Computed values

TiV3Mn6Fe8Si6 (space group No. 47), double counting: fixed, bands: r2scan, kelvin: 600 / r2SCAN+DMFT at 600 K with a fixed double counting, paramagnetic, with an assumed rate for phonons / resistivity at 600 K by DMFT: 844 μΩ cm / paramagnet's Seebeck coefficient at 600 K by DMFT: -86 μV/K